| Crystal | Space group | System | Functional | Share of the heat-carrying phonons' scattering that is by four-phonon collisions at 300 K by the Boltzmann equation in HSE06 [%] | Free path beyond which half of the heat is carried at 300 K by the Boltzmann equation in HSE06 [nm] |
|---|---|---|---|---|---|
| LaCrTeO6 | P-31c, no. 163 | temperature: 300 | HSE06 | 4.9 | 25.6 |